Mg$_{6}$O$_{8}$Pd (space group Fm$\bar{3}$m), mobile electrons
functional: HSE06 + SOC
Seebeck coefficient at 600 K (doping 1e+18 per cm³): -652 μV/K
Seebeck coefficient at 600 K (doping 1e+19 per cm³): -454 μV/K
Seebeck coefficient at 600 K (doping 1e+20 per cm³): -260 μV/K
Seebeck coefficient at 600 K (doping 1e+21 per cm³): -97 μV/K

N$_{2}$SeTe$_{2}$Y$_{4}$ (space group C2/m), mobile electrons
functional: r2SCAN + SOC
remark: The undoped crystal's own electrons and holes change the coefficient by 10 μV/K or more up to 10¹⁸ per cm³ at 600 K and up to 10¹⁹ at 900 K, and the second set's often at heavier doping and lower temperature too. Those values hang on the gap, and on giving electrons and holes the same relaxation time. r2SCAN usually makes a gap too narrow. HSE06 gives these bands a gap of 1.05 eV
Seebeck coefficient at 600 K (doping 1e+18 per cm³): -600 μV/K
Seebeck coefficient at 600 K (doping 1e+19 per cm³): -428 μV/K
Seebeck coefficient at 600 K (doping 1e+20 per cm³): -238 μV/K
Seebeck coefficient at 600 K (doping 1e+21 per cm³): -55 μV/K

MoO$_{2}$Cl$_{2}$·H$_{2}$O (space group Pmn2$_{1}$), mobile electrons
functional: r2SCAN + SOC
Seebeck coefficient at 600 K (doping 1e+18 per cm³): -797 μV/K
Seebeck coefficient at 600 K (doping 1e+19 per cm³): -598 μV/K
Seebeck coefficient at 600 K (doping 1e+20 per cm³): -399 μV/K
Seebeck coefficient at 600 K (doping 1e+21 per cm³): -196 μV/K

MgHg2S3 (space group Imm2), electrons
functional: r2SCAN + SOC
Seebeck coefficient at 600 K (doping 1e+18 per cm³): -337 μV/K
Seebeck coefficient at 600 K (doping 1e+19 per cm³): -158 μV/K
Seebeck coefficient at 600 K (doping 1e+20 per cm³): -52 μV/K

ClGaTe (space group Pnnm), holes in the valence band
functional: HSE06 + SOC
Seebeck coefficient at 600 K (doping 1e+18 per cm³): 548 μV/K
Seebeck coefficient at 600 K (doping 1e+19 per cm³): 352 μV/K
Seebeck coefficient at 600 K (doping 1e+20 per cm³): 173 μV/K
Seebeck coefficient at 600 K (doping 1e+21 per cm³): 67 μV/K

LiBNH5 (space group Pbca), holes
functional: HSE06 + SOC
Seebeck coefficient at 600 K (doping 1e+18 per cm³): 773 μV/K
Seebeck coefficient at 600 K (doping 1e+19 per cm³): 575 μV/K
Seebeck coefficient at 600 K (doping 1e+20 per cm³): 376 μV/K
Seebeck coefficient at 600 K (doping 1e+21 per cm³): 179 μV/K

InIrRuTi (space group F$\bar{4}$3m), mobile electrons
functional: HSE06 + SOC
Seebeck coefficient at 600 K (doping 1e+18 per cm³): 48 μV/K
Seebeck coefficient at 600 K (doping 1e+19 per cm³): -78 μV/K
Seebeck coefficient at 600 K (doping 1e+20 per cm³): -314 μV/K
Seebeck coefficient at 600 K (doping 1e+21 per cm³): -146 μV/K

Ba2Cu2O3 (space group C2/m), electrons
functional: HSE06 + SOC
Seebeck coefficient at 600 K (doping 1e+18 per cm³): -753 μV/K
Seebeck coefficient at 600 K (doping 1e+19 per cm³): -555 μV/K
Seebeck coefficient at 600 K (doping 1e+20 per cm³): -361 μV/K
Seebeck coefficient at 600 K (doping 1e+21 per cm³): -177 μV/K

BaO$_{8}$TiV$_{2}$ (space group C2/m), mobile electrons
functional: HSE06 + SOC
Seebeck coefficient at 600 K (doping 1e+18 per cm³): -628 μV/K
Seebeck coefficient at 600 K (doping 1e+19 per cm³): -430 μV/K
Seebeck coefficient at 600 K (doping 1e+20 per cm³): -236 μV/K
Seebeck coefficient at 600 K (doping 1e+21 per cm³): -65 μV/K

BaAl2Ti2O8 (space group P-3), holes
functional: r2SCAN + SOC
Seebeck coefficient at 600 K (doping 1e+18 per cm³): 850 μV/K
Seebeck coefficient at 600 K (doping 1e+19 per cm³): 652 μV/K
Seebeck coefficient at 600 K (doping 1e+20 per cm³): 453 μV/K
Seebeck coefficient at 600 K (doping 1e+21 per cm³): 256 μV/K

ScSe$_{2}$ (space group C2/m), mobile electrons
functional: HSE06 + SOC
Seebeck coefficient at 600 K (doping 1e+18 per cm³): -638 μV/K
Seebeck coefficient at 600 K (doping 1e+19 per cm³): -440 μV/K
Seebeck coefficient at 600 K (doping 1e+20 per cm³): -246 μV/K
Seebeck coefficient at 600 K (doping 1e+21 per cm³): -82 μV/K

C2H2N8O3Pb (space group C2/c), holes
functional: HSE06 + SOC
Seebeck coefficient at 600 K (doping 1e+18 per cm³): 769 μV/K
Seebeck coefficient at 600 K (doping 1e+19 per cm³): 570 μV/K
Seebeck coefficient at 600 K (doping 1e+20 per cm³): 371 μV/K
Seebeck coefficient at 600 K (doping 1e+21 per cm³): 169 μV/K

AuCl (aurous chloride) (space group I4$_{1}$/amd), mobile electrons
functional: r2SCAN + SOC
Seebeck coefficient at 600 K (doping 1e+18 per cm³): -363 μV/K
Seebeck coefficient at 600 K (doping 1e+19 per cm³): -179 μV/K
Seebeck coefficient at 600 K (doping 1e+20 per cm³): -63 μV/K

BiO$_{5}$SrV (space group P$\bar{1}$), holes in the valence band
functional: HSE06 + SOC
Seebeck coefficient at 600 K (doping 1e+18 per cm³): 710 μV/K
Seebeck coefficient at 600 K (doping 1e+19 per cm³): 512 μV/K
Seebeck coefficient at 600 K (doping 1e+20 per cm³): 315 μV/K
Seebeck coefficient at 600 K (doping 1e+21 per cm³): 129 μV/K

GeSSe (space group P2$_{1}$/c), holes in the valence band
functional: r2SCAN + SOC
Seebeck coefficient at 600 K (doping 1e+18 per cm³): 739 μV/K
Seebeck coefficient at 600 K (doping 1e+19 per cm³): 542 μV/K
Seebeck coefficient at 600 K (doping 1e+20 per cm³): 349 μV/K
Seebeck coefficient at 600 K (doping 1e+21 per cm³): 174 μV/K

β-tellurium(IV) oxide, mobile electrons
functional: r2SCAN + SOC
Seebeck coefficient at 600 K (doping 1e+18 per cm³): -512 μV/K
Seebeck coefficient at 600 K (doping 1e+19 per cm³): -315 μV/K
Seebeck coefficient at 600 K (doping 1e+20 per cm³): -135 μV/K